[r²SCAN+rVV10] La4Bi2O [#139]: average volume per atom = 29.7 Å^3/atom
[HSE06 hybrid DFT] LaV2O6(IO3) [#57], substitutional Ni on the vanadium site, 4c position, (x, y, z) = (0.47, 0.25, 0): ε(2-/3-) − Ev = 2.73 eV, Ec − ε(2-/3-) = 1.22 eV
[r2SCAN meta-GGA] CrPtB [#63]: intraband plasma frequency = 3.07 eV, r.m.s. Fermi speed = 3.13 ×10⁵ m/s, ρ·λ = 18.6 ×10⁻¹⁶ Ω m², minimum plasma frequency = 1.63 eV, ωp,max = 4.56 eV, resistivity–mean free path product along the best axis = 8.72 ×10⁻¹⁶ Ω m²
[r2SCAN meta-GGA] Rb2HfMoN4 [I-4]: mean Bader atomic volume of rubidium = 26.2 Å³, mean Bader atomic volume of hafnium = 13.3 Å³, mean Bader atomic volume of molybdenum = 12.0 Å³, mean Bader atomic volume of nitrogen = 19.8 Å³
[rMS-RPBEl] ordered MgSi0.5Ge0.5Se3 [#146] (remark: doubtful: the cell isn't fully relaxed): average volume per atom = 22.4 Å^3/atom
[r²SCAN+rVV10 with HSE06 band edges] film of Fm-3m GeTe (100) on Pm-3m BaSnO3 (100): valence-band edge of GeTe above that of BaSnO3 = 3.18 eV, conduction-band edge of GeTe above that of BaSnO3 = 0.875 eV
[r²SCAN+SOC] HgCdS2 [Pna21] (remark: The undoped crystal's own electrons and holes change the coefficient by 10 μV/K or more up to 10¹⁹ per cm³ at 900 K, and the second set's often at heavier doping and lower temperature too. Those values hang on the gap, and on giving electrons and holes the same relaxation time. r2SCAN usually makes a gap too narrow. HSE06 gives these bands a gap of 1.33 eV): undoped electrical conductivity over relaxation time along the a axis at 600 K = 0.0041 ×10¹⁸ per Ω m s, undoped electrical conductivity over relaxation time along the a axis at 900 K = 0.078 ×10¹⁸ per Ω m s, intrinsic electrical conductivity in the b direction divided by the relaxation time at 900 K = 0.078 ×10¹⁸ per Ω m s, σcc/τ at zero doping and T = 600 K = 0.0043 ×10¹⁸ per Ω m s, σcc/τ at zero doping and T = 900 K = 0.082 ×10¹⁸ per Ω m s
[r2SCAN meta-GGA] CaMnCoP2 [I-4m2]: lowest optical-branch frequency at the BZ center (negative for an imaginary mode) = 182.1 cm^-1
[DFT (PBEsol)] rubidium hexafluoroiridate(V) [#166], lattice fixed to that of KIrF6: calculated band gap = 0.00 eV
[r2SCAN meta-GGA] MgCd2S3 [#44]: average volume per atom = 24.4 Å^3/atom
[a dielectric-dependent hybrid+SOC] β-In0.25Ga1.75O3/β-AlGaO3 on β-Ga2O3(−201) (remark: this method failed a lab check: barrier for holes): valence-band edge of β-In0.25Ga1.75O3 above that of β-AlGaO3 = 0.298 eV
[HSEsol] tetragonal barium peroxide, -3% isotropic strain within the (110) plane: calculated band gap = 3.56 eV
[HSEsol] MgZrTiO5 [#12], (001) surface plane, 10.2 Å thick: CBM depth below vacuum = 3.25 eV
[r2SCAN meta-GGA] Ca2Pd4ZnSb3 [#115]: average volume per atom = 21.4 Å^3/atom
[r2SCAN meta-GGA] NiInCr4Se8 [#216]: net magnetization = 0.00 μB per atom
[r2SCAN meta-GGA] CaLa2PtO6 [#14], at a temperature of 600 K: lattice heat conductivity = 1.8 W/m-K, monoisotopic lattice thermal conductivity = 1.8 W/m-K, phonon thermal conductivity for a grain size of 100 nm = 1.6 W/m-K, phonon thermal diffusivity = 0.65 mm²/s, volumetric heat capacity at constant volume = 2.83 MJ/(m³ K), heat-capacity-weighted phonon–phonon linewidth in per cent of frequency = 5.9
[r2SCAN meta-GGA] Sc2Ir [#227]: number of electrons outside the atoms per formula unit = 0.20
[r2SCAN meta-GGA] AuNiSb [F-43m], neutral Sb vacancy, 24-atom cell: mean density of states in a window of roughly ±0.4 eV centred on EF = 0.594 states/eV per atom
[r2SCAN meta-GGA] NiPtAl2 [#123]: imaginary part of the interband dielectric function at 3 eV = 11, imaginary part of the interband dielectric function at 5 eV = 6.7
[DD-PBE0] cubic calcium metasilicate perovskite [#221], substitutional Hf on the Ca site, sublattice concentration 1/8: calculated largest spacing between adjacent energy levels near the Fermi level = 5.533 eV, calculated HOMO-LUMO energy gap ΔEHL = 0.851 eV, total magnetization of the cell = 2 μB, largest local magnetic moment (spin contribution) = 1.160 μB
[r2SCAN meta-GGA] La7Ga3 [P63mc]: average QTAIM charge of La = 0.79 e, average QTAIM charge of Ga = -1.84 e
[r2SCAN meta-GGA] ScRh6P4 [#174], substitutional Pt on the Rh site (11-fold site), sublattice concentration 1/18: substitution energy = 0.58 eV
[r2SCAN meta-GGA] LaScNi4 [F-43m]: imaginary part of the interband dielectric function at 3 eV = 16, imaginary part of the interband dielectric function at 5 eV = 6.9
[r²SCAN+U] LuCrO3 [Pnma]: site magnetic moment (max.) = 2.38 μB, saturation magnetization = 0.00 T, energy by which FM order is favored over the best competing order = -18 meV per magnetic atom [measured: ordered moment 2.5 μB (orthorhombic perovskite, for Cr, neutron diffraction)]